Simulation summary

r2SCAN meta-GGA predicts that tetragonal Ba2Pt3CuGe4 (P-4m2, No. 115) has an electronic density of states at the Fermi level N(EF) of 0.51 per eV per atom. r²SCAN+rVV10 predicts that orthorhombic CaAg2SiTe4 (I222, No. 23) has a silicon electric field gradient (Vzz) of 0.61 ×10²¹ V/m², an asymmetry parameter η of the Si EFG tensor of 0.53, a tellurium electric field gradient (Vzz) of 40.3 ×10²¹ V/m² and an asymmetry parameter η of the Te EFG tensor of 0.53. r²SCAN+U gives rhombohedral SrCrF6 (R-3, No. 148) a shear modulus μ of 8.4 GPa, a modulus of elasticity of 20.9 GPa, a lateral contraction ratio ν of 0.24, a volumetric mass density of 3.53 g/cc, a bulk modulus B of 12.3 GPa and a universal anisotropy index (5G_V/GR + KV/KR − 6) of 45. HSE06 hybrid DFT predicts that rhombohedral Sr3VPO8 (R3m, No. 160) has a calculated smallest direct gap of 5.703 eV, a hole conductivity effective mass (directional harmonic mean) of 2.441 m_e, a Voigt–Reuss–Hill shear modulus of 37.44 GPa, a Young's modulus (Voigt–Reuss–Hill average) of 98.27 GPa, a C11 of 129.5 GPa and a C12 of 58.32 GPa. r²SCAN+U predicts that monoclinic NpV2O6 (C2/m, No. 12) has an effective density of states for holes at room temperature of 1.5e+20 cm^-3, a valence-band separation Ev1 − Ev2 within the VBM spin channel of 0.16 eV and an energy spacing ΔE between the α- and β-spin valence-band tops of 1.94 eV. r2SCAN meta-GGA predicts that hexagonal MoRuP (P-62m, No. 189) has a Mo-4d N(EF) per eV per Mo atom of 1.09, a Ru-4d N(EF) per eV per Ru atom of 0.60 and a P-3p N(EF) per eV per P atom of 0.075. DFT (PBEsol) predicts that a (10-10)-oriented surface of hexagonal Hf6PtP2 (P-62m, No. 189) (12.7 Å thick film) has a surface formation energy of 1.8 J m-2. HSE06 hybrid DFT predicts that rhodium substituting for silicon (RhSi) in α-Si3N4 (6c lattice site at (0.08, 0.51, 0) in reduced coordinates) has a (1+/0) donor level above the valence band of 1.51 eV, a (1+/0) donor level below the conduction band of 4.62 eV, a (0/1−) acceptor level above the valence band of 2.61 eV, a (0/1−) acceptor level below the conduction band of 3.52 eV, a (1−/2−) double acceptor level above the valence band of 3.93 eV and a (1−/2−) double acceptor level below the conduction band of 2.21 eV. MACE-MPA-0+D3(BJ) (machine-learned potential) gives a (11-20)-oriented surface of trigonal CaSnTeO6 (P312, No. 149) (10.6 Å thick film) a surface formation energy of 1.5 J m-2. r²SCAN+rVV10 gives rhombohedral GaGeS (R-3m, No. 166) (T = 300 K) a force from third-order IFCs as % of that from second-order IFCs at classical thermal displacements of 16, a % of heat-carrying phonon scattering from 4ph processes of 10 and a percentage of κ_lat carried by phonon coherences of 0.00. r²SCAN with spin–orbit coupling predicts that holes in rhombohedral K2PbCr2O8 (R-3m, No. 166) (remark: The holes are so heavy that they may hop rather than move in bands, which the calculation assumes) has a thermopower at 600 K for a doping level of 1e+18 cm⁻³ of 819 uV/K, a thermopower at 600 K for a doping level of 1e+19 cm⁻³ of 621 uV/K, a thermopower at 600 K for a doping level of 1e+20 cm⁻³ of 422 uV/K and a thermopower at 600 K for a doping level of 1e+21 cm⁻³ of 220 uV/K. r2SCAN meta-GGA predicts that Na2Zn9Al8 (R-3m) has an average interband ε2 from 800 to 2500 nm of 89.4, a mean absorption cross section per unit volume of a small sphere in water at wavelengths from 700 to 1350 nm of 1.8 μm² per μm³ and a mean absorption cross section per unit volume of a small sphere in water at wavelengths from 400 to 700 nm of 5.8 μm² per μm³.